Computed values

Q: What does r2SCAN+rVV10 give for As8Ga31RuSb24 (space group Cm, no. 8)?
A: The unit cell volume (128 atoms) is 3425 Å³ and the volume per atom is 26.76 Å³.

Task: estimate the rev-vdW-DF2 result for CaGa2Se4 (space group I-4).
Answer: unit cell volume (Z = 2) 365.4 Å³ and volume per atom 26.10 Å³

Q: What does HSE06 give for ZnCdAt4 (space group P2221)?
A: The unit cell volume is 556.8 Å³, the number of formula units Z is 2 and the volume per atom is 46.40 Å³.

Q: What does r²SCAN give for SnZnS2 (space group P-4m2)?
A: The unit cell volume (4 atoms) is 102.4 Å³.

Task: estimate the PBE result for C15 CaIr2.
Answer: unit cell volume 437.3 Å³ and number of formula units Z 8

Q: What does r²SCAN give for CoGa2Ti6 (space group P-62m, no. 189)?
A: The unit cell volume is 142.2 Å³ and the number of formula units Z is 1.

Q: What does HSE06+D3(BJ) give for I2OS (space group P2_1/m, no. 11)?
A: The unit cell volume is 235.0 Å³ and the number of atoms in the cell is 8.

Q: What does HISS give for CaCoCu2 (space group R3m, no. 160)?
A: The unit cell volume (hexagonal axes, 12 atoms) is 234.9 Å³ and the volume per atom is 19.58 Å³.

Q: What does PBEsol give for H6Mg2Pb (space group P4/mmm, no. 123)?
A: The unit cell volume (9 atoms) is 113.4 Å³.

Q: What does rev-vdW-DF2 give for C3Mo3Pb2Sn2 (space group P3m1, no. 156)?
A: The unit cell volume is 193.2 Å³, the number of formula units Z is 1 and the volume per atom is 19.32 Å³.

Q: What does HSE06+D3 give for zinc-blende BeS?
A: The unit cell volume (Z = 4) is 110.5 Å³.

Q: What does r²SCAN give for Hf3Rh2CuZn3 (space group P-62m)?
A: The unit cell volume is 145.4 Å³ and the number of formula units Z is 1.

Task: estimate the GAM result for PbYZr (space group P4/nmm, no. 129).
Answer: unit cell volume 166.2 Å³ and number of formula units Z 2

Task: estimate the CHGNet 0.3.0 (machine-learned potential) result for alpha-B (space group R-3m, no. 166).
Answer: unit cell volume (hexagonal axes) 263.1 Å³ and number of atoms in the cell 36

Task: estimate the PET-OMat-S (machine-learned potential) result for Co3Si8V (space group Cmmm, no. 65) (remark: doubtful: it relaxed to a cell whose proportions differ from the given one's by over 8%).
Answer: unit cell volume (24 atoms) 326.6 Å³

Task: estimate the PBE result for NbO4Sc (space group Pmn2_1, no. 31).
Answer: unit cell volume 141.8 Å³ and number of formula units Z 2